Simulation summary

Calculations on monoclinic Na3LiNi4F12 (Pm, #6) with PBE+U yield a net magnetic moment of 0.00 μB per formula unit.

With WC, we obtain for rhombohedral CaFe2HfO6 (R32, #155) (remark: another spin order may be lower) a net magnetic moment of 6.15 μB per formula unit.

With r2SCAN, we obtain for monoclinic Mn3Ta4O13 (Cm, #8) (remark: another spin order may be lower) a net magnetic moment of 5.0 μB per formula unit.

With PBE, we obtain for V5Ga2As (Pbam) a net magnetic moment of 0.00 μB per formula unit.